{"compound": "AlO3Y", "space_group": "I4/mcm, #140", "method": "TPSS", "volume of the conventional unit cell [Å³]": 202.7, "number of atoms in the cell": 20, "volume per atom [Å³]": 10.13}
{"compound": "HfO8W2", "space_group": "P-3m1, #164", "method": "r2SCAN+D3(BJ)", "unit cell volume (Z = 1) [Å³]": 175.4}
{"compound": "AlO4V", "space_group": "I4_1/amd, #141", "method": "MS2", "cell volume (Z = 4) [Å³]": 263.9, "volume per atom [Å³]": 11.00}
{"compound": "SeZn", "method": "HSE", "conventional cell volume (Z = 4) [Å³]": 185.4}
{"compound": "BCo2", "space_group": "C2/m, #12", "method": "HSE", "remark": "doubtful", "cell volume (Z = 4) [Å³]": 112.7, "volume per atom [Å³]": 9.390}
{"compound": "Pt7Zn", "space_group": "Fm-3m, #225", "method": "r²SCAN", "unit cell volume (32 atoms) [Å³]": 481.3}
{"compound": "C17Fe5O16Pt", "space_group": "P-1, #2", "method": "rVV10", "unit cell volume [Å³]": 1122, "number of atoms in the cell": 78}
{"compound": "CdSe", "space_group": "P4_2/mnm, #136", "method": "HSE", "unit cell volume (8 atoms) [Å³]": 244.2}
{"compound": "CoCuNi4W2", "space_group": "P4/mmm, #123", "method": "GGA-PBEsol", "volume of the unit cell [Å³]": 93.75, "number of formula units Z": 1, "volume per atom [Å³]": 11.72}
{"compound": "Cl3CsGe", "space_group": "P2_1/m, #11", "method": "PET-OMat-S (machine-learned potential)", "volume of the unit cell (10 atoms) [Å³]": 379.9}
{"compound": "Cu2CrGaO4", "space_group": "C2/m", "method": "r²SCAN", "cell volume V (16 atoms) [Å³]": 173.7}
{"compound": "Ag4Cd2PdZn", "space_group": "R-3m, #166", "method": "GGA-PBE", "volume of the unit cell (hexagonal axes, Z = 3) [Å³]": 428.3}